First-principles data

DFT (r2SCAN) predicts that intermetallic Zr2NbRu3 (space group Cmmm) has a bulk modulus B of 209 GPa.
DFT (r2SCAN) predicts that ZrNb2Mn3 (space group P4/mmm) has a bulk modulus B of 92 GPa.
PET-OMat-S (machine-learned potential) predicts that intermetallic Fe7Pb (space group I4/mmm) has a bulk modulus B of 120 GPa.
DFT-PBEsol gives Ta2WAgP2S2 (space group P-6m2) a bulk modulus B of 153 GPa.
GFN1-xTB (tight binding) gives ordered AlP0.8Sb0.2 (space group I-4m2) a bulk modulus B of 71 GPa.
DFT (r2SCAN) predicts that ordered Ga2CS0.5Se0.5 (space group I-4) has a bulk modulus B of 110 GPa.
r²SCAN+rVV10 predicts that C14H15O22S4Sc3 (space group P-1) has a bulk modulus B of 31 GPa.
r²SCAN+U predicts that Ba2 Bi1 Ni8 O32 Sr2 V7 (space group P1) has a bulk modulus B of 97 GPa.
DFT (r2SCAN) predicts that Ba3 Eu3 Na1 O20 Si6 (space group Ama2) has a bulk modulus B of 91 GPa.
DFT (r2SCAN) predicts that intermetallic Y4Ga3Sn (space group Pmm2) has a bulk modulus B of 72 GPa.
WC gives LiCrTe2 (lithium chromium telluride) (space group P-3m1) a bulk modulus B of 44 GPa.
DFT (LDA) predicts that intermetallic CaPt2Be2 (space group I4/mmm) has a bulk modulus B of 109 GPa.
DFT (r2SCAN) predicts that W3Mo (space group Fm-3m) has a bulk modulus B of 309 GPa.
DFT (r2SCAN) predicts that Zr2S (space group P63/mmc) has a bulk modulus B of 125 GPa.
DFT (r2SCAN) gives Sc6SiS5 (space group C2/m) a bulk modulus B of 98 GPa.
DFT (r2SCAN) predicts that intermetallic Mg4In3Bi (space group Pmma) has a bulk modulus B of 45 GPa.
r²SCAN+rVV10 predicts that C20H14CdO10 (space group P-1) has a bulk modulus B of 22 GPa.
DFT (r2SCAN) gives LaRhTeO6 (space group P-31c) a bulk modulus B of 149 GPa.
r²SCAN+rVV10 gives ZrV2Te6 (space group C2/m) a bulk modulus B of 31 GPa.
PET-OMat-S (machine-learned potential) gives Cu4SnPbTe6 (copper tin lead telluride) (space group Cm) a bulk modulus B of 44 GPa.
DFT (r2SCAN) gives B2 O5 Th1 (space group C2/c) a bulk modulus B of 76 GPa.
DFT (r2SCAN) predicts that intermetallic W2Ir3Zn (space group P4/mmm) has a bulk modulus B of 297 GPa.
DFT (r2SCAN) predicts that intermetallic Th7Ni3 (space group P6_3mc) has a bulk modulus B of 74 GPa.
DFT (r2SCAN) gives NaBa3BiO6 (sodium barium bismuth oxide) (space group R-3c) a bulk modulus B of 82 GPa.